Simulation summary

tetragonal AgRh$_3$La$_2$As$_4$ (P$\bar{4}$m2) | r2SCAN | mean Bader effective charge Q$_B$ of La 1.61 e | mean Bader effective charge Q$_B$ of Rh -0.51 e | mean Bader effective charge Q$_B$ of Ag -0.06 e | mean Bader effective charge Q$_B$ of As -0.41 e
monoclinic Am$_2$GaMnO$_6$ (P2$_1$/c) | r2SCAN+U | mean Bader effective charge Q$_B$ of Mn 1.80 e | mean Bader effective charge Q$_B$ of Ga 1.98 e | mean Bader effective charge Q$_B$ of Am 2.09 e | mean Bader effective charge Q$_B$ of O -1.33 e
orthorhombic Ag$_2$ZrSe$_2$O$_6$F$_2$ (Cmce) | r2SCAN | mean Bader effective charge Q$_B$ of Ag 0.71 e | mean Bader effective charge Q$_B$ of Zr 2.81 e | mean Bader effective charge Q$_B$ of Se 2.08 e | mean Bader effective charge Q$_B$ of O -1.14 e | mean Bader effective charge Q$_B$ of F -0.77 e
triclinic BaAsF$_7$ (P$\bar{1}$) | r2SCAN | mean Bader effective charge Q$_B$ of Ba 1.77 e | mean Bader effective charge Q$_B$ of As 3.27 e | mean Bader effective charge Q$_B$ of F -0.72 e
monoclinic Bi$_2$AlTi$_8$ (C2/m) | r2SCAN | mean Bader effective charge Q$_B$ of Ti 0.49 e | mean Bader effective charge Q$_B$ of Al -1.06 e | mean Bader effective charge Q$_B$ of Bi -1.43 e
tetragonal Sn$_2$PtSrSi (I4mm) | r2SCAN | mean Bader effective charge Q$_B$ of Sr 1.42 e | mean Bader effective charge Q$_B$ of Pt -1.62 e | mean Bader effective charge Q$_B$ of Sn 0.17 e | mean Bader effective charge Q$_B$ of Si -0.14 e
monoclinic V$_3$P$_4$O$_{14}$ (P2$_1$/c) | r2SCAN+U | mean Bader effective charge Q$_B$ of V 1.91 e | mean Bader effective charge Q$_B$ of P 3.89 e | mean Bader effective charge Q$_B$ of O -1.52 e
monoclinic Bi$_2$Ga$_2$Au$_3$ (C2/m) | r2SCAN | mean Bader effective charge Q$_B$ of Au -0.72 e | mean Bader effective charge Q$_B$ of Ga 0.65 e | mean Bader effective charge Q$_B$ of Bi 0.43 e
tetragonal Rh$_5$Y$_2$GeB$_2$ (P4/mbm) | r2SCAN | mean Bader effective charge Q$_B$ of Y 1.70 e | mean Bader effective charge Q$_B$ of Rh -0.60 e | mean Bader effective charge Q$_B$ of Ge 0.03 e | mean Bader effective charge Q$_B$ of B -0.23 e
Y2Pd4InSn (P-3m1) | r2SCAN | mean Bader effective charge Q$_B$ of Y 1.78 e | mean Bader effective charge Q$_B$ of Pd -1.00 e | mean Bader effective charge Q$_B$ of In 0.29 e | mean Bader effective charge Q$_B$ of Sn 0.13 e
pyrite-type tin dioxide | r2SCAN | mean Bader effective charge Q$_B$ of Sn 2.60 e | mean Bader effective charge Q$_B$ of O -1.30 e
C16H13Cl2FN2OS (P-1) | r2SCAN+rVV10 | mean Bader effective charge Q$_B$ of C 0.17 e | mean Bader effective charge Q$_B$ of H 0.07 e | mean Bader effective charge Q$_B$ of O -1.23 e | mean Bader effective charge Q$_B$ of N -0.80 e | mean Bader effective charge Q$_B$ of S 0.23 e | mean Bader effective charge Q$_B$ of Cl -0.21 e